First-principles data

- Zr2Ni3Si4 in Cmce: r²SCAN shear modulus of elasticity 104 GPa, Young's modulus E 263 GPa, Poisson's ratio 0.26, crystallographic density Dx 6.42 g cm⁻³, modulus of hydrostatic compression 184 GPa, AU 0.07
- NaNpH2Cl8 in P-1: r2SCAN+rVV10 shear modulus of elasticity 4.9 GPa, Young's modulus E 12.7 GPa, Poisson's ratio 0.29, crystallographic density Dx 3.02 g cm⁻³, modulus of hydrostatic compression 9.9 GPa, AU 2.9
- wurtzite GeSi in P63mc: r²SCAN shear modulus of elasticity 63.6 GPa, Young's modulus E 152 GPa, Poisson's ratio 0.20, crystallographic density Dx 3.93 g cm⁻³, modulus of hydrostatic compression 84.2 GPa, AU 0.21
- Sc4PtC2 in Cmcm: r²SCAN shear modulus of elasticity 55.3 GPa, Young's modulus E 145 GPa, Poisson's ratio 0.31, crystallographic density Dx 5.86 g cm⁻³, modulus of hydrostatic compression 126 GPa, AU 0.32
- La2Co3CuAs4 in P-4m2: r²SCAN shear modulus of elasticity 67.0 GPa, Young's modulus E 169 GPa, Poisson's ratio 0.26, crystallographic density Dx 7.90 g cm⁻³, modulus of hydrostatic compression 115 GPa, AU 0.18
- Zn2SnSiAs4 in I-42m: r²SCAN shear modulus of elasticity 41.5 GPa, Young's modulus E 104 GPa, Poisson's ratio 0.25, crystallographic density Dx 5.16 g cm⁻³, modulus of hydrostatic compression 69.7 GPa, AU 0.53
- Sc2Mn4Al3C3 in C2/c: r²SCAN shear modulus of elasticity 112 GPa, Young's modulus E 253 GPa, Poisson's ratio 0.13, crystallographic density Dx 4.72 g cm⁻³, modulus of hydrostatic compression 115 GPa, AU 0.02
- Zr3TiO in Pm-3m: r²SCAN shear modulus of elasticity 75.0 GPa, Young's modulus E 190 GPa, Poisson's ratio 0.27, crystallographic density Dx 6.25 g cm⁻³, modulus of hydrostatic compression 138 GPa, AU 0.06
- Ca2PdSn3 in Cm: r²SCAN shear modulus of elasticity 25.4 GPa, Young's modulus E 66.4 GPa, Poisson's ratio 0.31, crystallographic density Dx 5.91 g cm⁻³, modulus of hydrostatic compression 56.0 GPa, AU 0.31
- GaTiV3Se8 in R3m: r²SCAN shear modulus of elasticity 37.8 GPa, Young's modulus E 93.9 GPa, Poisson's ratio 0.24, crystallographic density Dx 5.38 g cm⁻³, modulus of hydrostatic compression 60.9 GPa, AU 0.21
- LaCoSi in P4/nmm: r2SCAN+rVV10 shear modulus of elasticity 35.7 GPa, Young's modulus E 88.7 GPa, Poisson's ratio 0.24, crystallographic density Dx 6.35 g cm⁻³, modulus of hydrostatic compression 51.7 GPa, AU 2.5
- CoSbAs in P21/c: r²SCAN shear modulus of elasticity 90.8 GPa, Young's modulus E 219 GPa, Poisson's ratio 0.21, crystallographic density Dx 8.05 g cm⁻³, modulus of hydrostatic compression 123 GPa, AU 0.55
- V2CuSb3 in P-4m2: r²SCAN shear modulus of elasticity 70.8 GPa, Young's modulus E 175 GPa, Poisson's ratio 0.23, crystallographic density Dx 7.96 g cm⁻³, modulus of hydrostatic compression 109 GPa, AU 0.31
- AgMgGaSe3 in Cm: r2SCAN+rVV10 shear modulus of elasticity 15 GPa, Young's modulus E 42 GPa
- Ba5AgAu4 in P4/mmm: r²SCAN shear modulus of elasticity 14.1 GPa, Young's modulus E 37.1 GPa, Poisson's ratio 0.32, crystallographic density Dx 8.21 g cm⁻³, modulus of hydrostatic compression 34.2 GPa, AU 0.09
- Ta4Cr3Mn in P4/mmm: r²SCAN shear modulus of elasticity 97.2 GPa, Young's modulus E 254 GPa, Poisson's ratio 0.31, crystallographic density Dx 13.2 g cm⁻³, modulus of hydrostatic compression 218 GPa, AU 0.32